DFT results

LDA predicts that MgCN2 (I-42d) has a unit-cell volume (32 atoms) of 423.1 Å³.